With r²SCANh, we obtain for NaSbSnZn (P2_12_12_1) a volume of the unit cell (16 atoms) of 422.7 Å³.
With r2SCAN meta-GGA, we obtain for TaAu5 (P2/m) a volume of the unit cell (6 atoms) of 105.4 Å³ and a volume per atom of 17.56 Å³.
Calculations on Al3As2In4Sb5 (R3m) with HISS yield a volume of the unit cell (hexagonal axes) of 1265 Å³ and a number of atoms in the cell of 42.
Calculations on Co5Ni10O16 (R-3m) with r²SCANh yield a volume of the unit cell (hexagonal axes) of 857.5 Å³, a number of atoms in the cell of 93 and a volume per atom of 9.220 Å³.
With r2SCAN meta-GGA, we obtain for GaHf2 (I4/mcm) a volume of the unit cell (Z = 4) of 235.0 Å³ and a volume per atom of 19.58 Å³.
With MACE-MPA-0 (machine-learned potential), we obtain for Cu4FeS4 (I-42m) a volume of the unit cell of 301.1 Å³ and a number of atoms in the cell of 18.
Calculations on SiBr3 (C2/m) with SevenNet-l3i5+D3(BJ) (machine-learned potential) yield a volume of the unit cell (Z = 4) of 539.6 Å³ and a volume per atom of 33.73 Å³.
With r²SCAN+rVV10, we obtain for HgIn2Se2 (P-6m2) a volume of the unit cell of 154.1 Å³ and a number of formula units Z of 1.
With r2SCAN meta-GGA, we obtain for Al3Li (Cmmm) a volume of the unit cell (8 atoms) of 129.0 Å³ and a volume per atom of 16.12 Å³.
With WC, we obtain for Ag3Mn (Pm-3m) (remark: not the ground state) a volume of the unit cell (Z = 1) of 65.73 Å³.
Calculations on As2B3GaN2 (Pmm2) with rVV10 yield a volume of the unit cell of 117.6 Å³ and a number of atoms in the cell of 8.
Calculations on Si4Ti2VZr (Pmmm) with DFT (PBE) yield a volume of the unit cell of 121.8 Å³, a number of formula units Z of 1 and a volume per atom of 15.23 Å³.
Calculations on rutile (titanium(IV) oxide) with CHGNet 0.3.0 (machine-learned potential) yield a volume of the unit cell of 64.16 Å³, a number of atoms in the cell of 6 and a volume per atom of 10.69 Å³.
Calculations on Cl2HfN2Ti (P2_1/m) with MACE-MPA-0+D3(BJ) (machine-learned potential) yield a volume of the unit cell of 216.6 Å³, a number of atoms in the cell of 12 and a volume per atom of 18.05 Å³.
With r2SCAN meta-GGA, we obtain for bismuth monophosphide (P-6m2) a volume of the unit cell (Z = 1) of 49.74 Å³.
Calculations on B4Nb3 (Immm) with PET-OMat-S (machine-learned potential) yield a volume of the unit cell (Z = 2) of 148.6 Å³ and a volume per atom of 10.61 Å³.
With PET-OMAD-S (machine-learned potential), we obtain for In2Sn2BiSb (P-4m2) a volume of the unit cell (6 atoms) of 189.9 Å³.
Calculations on Bi2O6Te (Ccce) with DFT (PBEsol) yield a volume of the unit cell (Z = 4) of 513.6 Å³ and a volume per atom of 14.27 Å³.
Calculations on La3Rh2InGa2 (Amm2) with r2SCAN meta-GGA yield a volume of the unit cell of 387.5 Å³, a number of formula units Z of 2 and a volume per atom of 24.22 Å³.
With MS1, we obtain for Al2GeN4Zn (Pm) a volume of the unit cell (8 atoms) of 87.59 Å³.
Calculations on Ag3As2Ca3P (P-62c) with DFT (PBEsol) yield a volume of the unit cell (18 atoms) of 362.8 Å³.
Calculations on SeSiY2 (P4/mmm) with DFT (PBEsol) yield a volume of the unit cell (Z = 1) of 93.89 Å³.
With HSE06 hybrid DFT, we obtain for barium platinate (Cmcm) a volume of the unit cell of 270.4 Å³, a number of atoms in the cell of 20 and a volume per atom of 13.52 Å³.
Calculations on Pb4SSe2Te (Cmmm) with HISS yield a volume of the unit cell of 473.4 Å³ and a number of formula units Z of 2.